Within QSGW, bismuth diselenide (BiSe2) (space group C2/m, #12) is found to have a lowest direct quasiparticle bandgap at the QSGW level of 1.48 eV.